DFT results

HSE06 hybrid DFT run on corundum-type In2O3, In_i center (remark: further charges may be stable) finished: (3+/2+) thermodynamic transition level above the valence band edge = 2.57 eV, (3+/2+) thermodynamic transition level below the conduction band edge = 0.17 eV, (2+/+) thermodynamic transition level above the valence band edge = 2.66 eV, (2+/+) thermodynamic transition level below the conduction band edge = 0.07 eV, (+/0) thermodynamic transition level above the valence band edge = 2.72 eV, (+/0) thermodynamic transition level below the conduction band edge = 0.02 eV
r2SCAN meta-GGA run on bixbyite Y2O3, Si_Y-O_i finished: (+/−) thermodynamic transition level above the valence band edge = 0.99 eV, (−/3−) thermodynamic transition level above the valence band edge = 4.48 eV
r²SCAN with HSE06 band edges run on CuGaTeS (Cc), Si_Ga center finished: (+/0) thermodynamic transition level above the valence band edge = 1.44 eV, (+/0) thermodynamic transition level below the conduction band edge = 0.19 eV, (0/−) thermodynamic transition level above the valence band edge = 1.45 eV, (0/−) thermodynamic transition level below the conduction band edge = 0.17 eV
HSE06 hybrid DFT run on kappa-Al2O3, Mg_Al center, 4a site at (0.18, 0.66, 0.01) (remark: further charges may be stable) finished: (0/−) thermodynamic transition level above the valence band edge = 1.04 eV, (0/−) thermodynamic transition level below the conduction band edge = 5.96 eV [expt.: Al2O3 (phase not stated): defect level above the valence band 0.7 eV (for Mg, acceptor, Al site, hole emission energy, thermal annealing kinetics); Al2O3 (sapphire, R-3c): defect level above the valence band 0.7 eV (single crystal, for Mg, 220 to 300 K, acceptor, thermal energy to free trapped hole, compensated crystals after UV excitation, thermal recombination kinetics)]
HSE06 hybrid DFT run on KTlO2 (R-3m), Sn_Tl center (remark: further charges may be stable) finished: (+/0) thermodynamic transition level above the valence band edge = 2.05 eV, (+/0) thermodynamic transition level below the conduction band edge = 0.03 eV
HSE06 hybrid DFT run on MoO3 (Pna21), Cu_i center (remark: further charges may be stable) finished: (3+/2+) thermodynamic transition level above the valence band edge = 1.27 eV, (3+/2+) thermodynamic transition level below the conduction band edge = 1.81 eV, (2+/+) thermodynamic transition level above the valence band edge = 2.24 eV, (2+/+) thermodynamic transition level below the conduction band edge = 0.84 eV
HSE06 hybrid DFT run on La4Bi2O9 (P1), V_La center, 1a site at (0.05, 0.68, 0.36) finished: (0/3−) thermodynamic transition level above the valence band edge = 1.60 eV, (0/3−) thermodynamic transition level below the conduction band edge = 2.01 eV
r2SCAN meta-GGA run on m-HfO2, Mg_Hf-Sc_Hf finished: (0/−) thermodynamic transition level above the valence band edge = 0.35 eV, (−/3−) thermodynamic transition level above the valence band edge = 0.79 eV
r²SCAN+rVV10 with HSE06 band edges run on ordered Hg0.5Zn0.5Se (I-42d), Nd_Hg center (remark: 4f levels left out) finished: (+/0) thermodynamic transition level above the valence band edge = 1.00 eV, (+/0) thermodynamic transition level below the conduction band edge = 0.00 eV
HSE06 hybrid DFT run on ordered Mg0.25Hg0.75S (P-43m), Al_Mg center (remark: further charges may be stable) finished: (+/0) thermodynamic transition level above the valence band edge = 1.37 eV, (+/0) thermodynamic transition level below the conduction band edge = 0.00 eV
HSE06 hybrid DFT run on ordered ZnSe0.75S0.25 (R3m), F_S center finished: (+/−) thermodynamic transition level above the valence band edge = 2.01 eV, (+/−) thermodynamic transition level below the conduction band edge = 0.46 eV
HSE06 hybrid DFT run on MgSb2O4 (P42/mbc), Sn_Sb center (remark: further charges may be stable) finished: (0/−) thermodynamic transition level above the valence band edge = 1.36 eV, (0/−) thermodynamic transition level below the conduction band edge = 2.07 eV
r²SCAN with HSE06 band edges run on zircon-type ZrSiO4, Si_i center finished: (2−/4−) thermodynamic transition level above the valence band edge = 5.94 eV, (2−/4−) thermodynamic transition level below the conduction band edge = 0.51 eV
HSE06 hybrid DFT run on wurtzite AlN (P63mc), B on Al's site next to C on N's site (remark: B_Al–C_N(+3) has rearranged away from the named sites) finished: (3+/2+) thermodynamic transition level above the valence band edge = 0.97 eV, (3+/2+) thermodynamic transition level below the conduction band edge = 4.63 eV
r²SCAN with HSE06 band edges run on T-YTaO4 (I41/a), F_O center finished: (+/0) thermodynamic transition level above the valence band edge = 4.92 eV, (+/0) thermodynamic transition level below the conduction band edge = 1.13 eV
HSE06 hybrid DFT run on Pb2(BO3)Br (P321), O_i center (remark: further charges may be stable) finished: (0/2−) thermodynamic transition level above the valence band edge = 1.45 eV, (0/2−) thermodynamic transition level below the conduction band edge = 2.84 eV
r2SCAN meta-GGA run on non-crystalline Zr2Al2O7, S_O center, averaged over sites (remark: the same calculation in HSE06 failed its lab check; a learned potential made the glass) finished: (2+/+) thermodynamic transition level above the valence band edge = 1.72 eV, (+/0) thermodynamic transition level above the valence band edge = 0.83 eV, (0/−) thermodynamic transition level above the valence band edge = 3.73 eV, (2+/0) thermodynamic transition level above the valence band edge = 1.27 eV
r²SCAN+rVV10 with HSE06 band edges run on 2H-MoSeS (P63mc), H_i center finished: (+/0) thermodynamic transition level above the valence band edge = 0.95 eV, (+/0) thermodynamic transition level below the conduction band edge = 0.41 eV, (0/−) thermodynamic transition level above the valence band edge = 1.32 eV, (0/−) thermodynamic transition level below the conduction band edge = 0.04 eV
HSE06 hybrid DFT run on non-crystalline SrTiO3, C_i center, averaged over sites (remark: this method failed its lab check; a learned potential made the glass) finished: (+/0) thermodynamic transition level above the valence band edge = 3.47 eV, (+/0) thermodynamic transition level below the conduction band edge = 1.33 eV, (0/−) thermodynamic transition level above the valence band edge = 3.77 eV, (0/−) thermodynamic transition level below the conduction band edge = 1.03 eV, (−/2−) thermodynamic transition level above the valence band edge = 3.85 eV, (−/2−) thermodynamic transition level below the conduction band edge = 0.96 eV
DD-RSH-CAM run on orthorhombic V2O5 (Pmmn), S_O center, Wyckoff position 4e at (0.25, 0.1, 0.49) (remark: further charges may be stable) finished: (4+/3+) thermodynamic transition level above the valence band edge = 1.35 eV, (4+/3+) thermodynamic transition level below the conduction band edge = 3.13 eV, (3+/0) thermodynamic transition level above the valence band edge = 3.28 eV, (3+/0) thermodynamic transition level below the conduction band edge = 1.20 eV
HSE06 hybrid DFT run on Cu2SiSe3 (Cc), Pm on Cu's site, site 4a at 0 0.09 0 (remark: further charges may be stable; 4f levels left out) finished: (2+/0) thermodynamic transition level above the valence band edge = 0.85 eV, (2+/0) thermodynamic transition level below the conduction band edge = 0.55 eV
HSE06 hybrid DFT run on Ca2TiSnSi2O10 (P-1), V_Si center (remark: further charges may be stable) finished: (3+/2+) thermodynamic transition level above the valence band edge = 1.25 eV, (3+/2+) thermodynamic transition level below the conduction band edge = 3.80 eV, (2+/0) thermodynamic transition level above the valence band edge = 2.00 eV, (2+/0) thermodynamic transition level below the conduction band edge = 3.05 eV, (0/−) thermodynamic transition level above the valence band edge = 2.16 eV, (0/−) thermodynamic transition level below the conduction band edge = 2.89 eV
r²SCAN+rVV10 with HSE06 band edges run on RbSbS2 (P-1), H_i center finished: (+/−) thermodynamic transition level above the valence band edge = 1.60 eV, (+/−) thermodynamic transition level below the conduction band edge = 1.09 eV
HSE06 hybrid DFT run on defect chalcopyrite HgAl2Se4, Si_Al center, 2c (0, 0.5, 0.25) finished: (+/0) thermodynamic transition level above the valence band edge = 2.39 eV, (+/0) thermodynamic transition level below the conduction band edge = 0.02 eV